Simulation summary

1. orthorhombic K₂Te₂O₇ (space group #74): r2SCAN volume of the unit cell (44 atoms) 609.0 Å³
2. zinc-blende SnGe: PBE volume of the unit cell (8 atoms) 240.0 Å³
3. monoclinic AgSbTe (space group #12): rev-vdW-DF2 unit cell volume (12 atoms) 364.8 Å³
4. tetragonal Ga₂AlN₃ (space group #119): PET-OMAD-S (machine-learned potential) unit cell volume 133.0 Å³, number of atoms in the cell 12
5. monoclinic Na₂Fe₂Nb₄O₁₃ (space group #12): PBE+U unit cell volume (42 atoms) 598.1 Å³, volume per atom 14.24 Å³
6. tetragonal aluminium monoxide (space group #139): PET-OMAD-S (machine-learned potential) volume of the unit cell 102.3 Å³, number of atoms in the cell 8
7. Pd2PtTe4 (space group R-3m): vdW-DF-cx conventional cell volume (hexagonal axes) 484.3 Å³, number of atoms in the cell 21
8. monoclinic titanium(IV) chloride (space group #14): PET-OMat (a learned potential that was trained on PBE), at its own relaxed structure and not DFT's volume of the unit cell (Z = 4) 772.4 Å³
9. Ti2TaSi5Ge (space group P1): HSE03 unit cell volume 129.2 Å³, number of formula units Z 1
10. monoclinic Mn₂PdAs (space group #11): r2SCAN volume of the unit cell 127.5 Å³, number of formula units Z 2
11. rhombohedral BaGa₂GeO₆ (space group #148): SCAN+rVV10 cell volume V (hexagonal axes, Z = 3) 412.7 Å³
12. rhombohedral CsNi₂Te₃ (space group #166): r2SCAN+rVV10 unit cell volume (hexagonal axes, Z = 6) 1065 Å³